Computed values

When P₃SSc₄ [Cmmm] is calculated with r²SCAN+rVV10, the density is 3.44 g/cm³, the energy above competing phases is 2 meV/atom, the cohesive energy is 5.70 eV/atom and the states at Fermi level is 0.21 per eV per atom. We ran DFT-r2SCAN on GeO₈Ti₃ [C222] and found that its density is 4.26 g/cm³, its energy above competing phases is 30 meV/atom and its cohesive energy is 6.31 eV/atom. When Ni₄O₁₉Se₅ [Amm2] is calculated with r²SCAN+U+rVV10, the density is 4.52 g/cm³ and the energy above competing phases is 22 meV/atom. We ran DFT-r2SCAN on Na₄MgWO₆ (sodium magnesium tungsten oxide) [C2] and found that its density is 4.87 g/cm³, its energy above competing phases is 14 meV/atom and its cohesive energy is 4.88 eV/atom. We ran r²SCAN+rVV10 on FSb₂W [P-1] and found that its density is 8.19 g/cm³, its energy above competing phases is 102 meV/atom, its cohesive energy is 4.46 eV/atom and its states at Fermi level is 0.18 per eV per atom. We ran DFT-r2SCAN on K2YBiSe4 [P2/m] and found that its density is 4.814 g/cm³, its mean distance to the nearest neighbour is 3.007 Å, its lattice constant a is 7.383 Å, its lattice constant b is 4.239 Å, its lattice constant c is 8.006 Å and its β of the conventional cell is 107.7 °. When Cs₂Pb₂O₃ (cesium lead oxide) [I2₁3] is calculated with DFT-r2SCAN, the density is 6.366 g/cm³, the mean distance to the nearest neighbour is 2.465 Å, the lattice constant a is 9.125 Å and the mean distance from Cs to its 6 nearest neighbours is 3.185 Å. When CuMoO4 [C2/c] is calculated with r²SCAN+U, the density is 3.72 g/cm³ and the energy above competing phases is 61 meV/atom.